Calculated properties

HfTiNbGa [P4mm]
functional: r²SCAN
density of states within about 0.2 eV of the Fermi level: 0.954 states/eV per atom
mean Fermi velocity: 3.647 10⁵ m/s
shear modulus (Hill average): 46.34 GPa
Young's modulus (Hill average): 124.1 GPa
elastic constant C11: 164.4 GPa
elastic constant C12: 128.7 GPa